Calculated properties

TaAgZn₂ (P4/mmm); r2SCAN meta-GGA; average Ta Bader charge: 0.51 e; average Ag Bader charge: -0.25 e; average Zn Bader charge: -0.13 e
LiCrV₂O₇ (C2); r2SCAN with spin–orbit coupling; Cr orbital moment for magnetization along the b axis: -0.028 μB
C8H7CoN3O2S2 (P-1), (011) surface, ending in S over C; r2SCAN+rVV10; outward relaxation of surface S atoms relative to the slab center: 0.01 Å
Hf3Rh (P4/mmm); r2SCAN meta-GGA; Hf 5d contribution to N(EF) in states per eV per Hf atom: 0.90; Rh 4d contribution to N(EF) in states per eV per Rh atom: 0.55
Ta₃Au₂ (I4/mmm); r2SCAN meta-GGA; lightness (L*): 77; redness (a*): 1; CIELAB b*: -2; C* (CIELAB color): 2
RbKLi₂Mn₄As₄ (Pmma); r2SCAN meta-GGA; maximum magnetic moment on an individual atom: 4.06 μB; net magnetization: 0.00 T; ferromagnetic stabilization energy relative to the lowest competing magnetic order: -388 meV per magnetic atom
K₂Hf₂O₅ (Pnna); r2SCAN meta-GGA; enthalpy of formation: -3.1 eV atom⁻¹
MgZn₃Te₄ (I4̄2m); perturbation theory (r2SCAN); optical dielectric constant (AMSET input): 7.0
Mg₂CdZnSe₄ (Amm2); HLE16; directional harmonic mean hole mass ⟨1/mh*⟩⁻¹: 0.726 m_e
Na₂Co(SeO₄)₂·2H₂O (P1̄), temperature: 300 K; r2SCAN+U; phonon thermal conductivity: 1.9 W/m-K; isotopically pure lattice thermal conductivity: 1.9 W/m-K; κ_lat (grain size 100 nm): 1.7 W/m-K; lattice heat diffusivity: 0.77 mm²/s; isochoric heat capacity Cv: 2.49 MJ/(m³ K)
cotunnite-type calcium hydride; r2SCAN meta-GGA; highest phonon frequency ω_max: 1204 cm^-1; frequency of the uppermost LO branch as q → 0: 1204 cm^-1; arithmetic mean of the phonon frequencies: 648 cm^-1; Debye temperature from the mean phonon frequency: 1242 K; largest frequency gap in the phonon band structure: 319 cm^-1; zero-point energy correction: 120.4 meV per atom
TaRh₂Ga (P4/mmm); DFT (PBEsol); density of states within about 0.2 eV of the Fermi energy: 0.468 states/eV per atom; average Fermi velocity: 6.165 10⁵ m/s; G_Hill: 107.7 GPa; E_VRH: 281.0 GPa; second-order elastic constant C11: 402.1 GPa; second-order elastic constant C12: 139.0 GPa